DFT results

crystal; space group; theory; result
niobium iron antimonide half-Heusler; -; r2SCAN+rVV10; cell volume (12 atoms) 206.7 Å³
B2 RuSc; -; DFT-r2SCAN; "cell volume 32.56 Å³; number of atoms in the cell 2"
RbAgGa2Cl8; P-3; r2SCAN+rVV10; cell volume (Z = 1) 317.3 Å³
rhombohedral ordered SrMg0.5Zn0.5; R3m; PET-OMat-S (machine-learned potential); "cell volume (hexagonal axes) 463.4 Å³; number of atoms in the cell 12; volume per atom 38.62 Å³"